Simulation summary

When CdCN2 (space group R-3m) is calculated with r²SCAN, the volume of the unit cell (hexagonal axes) is 159.7 Å³, the number of formula units Z is 3 and the volume per atom is 13.31 Å³.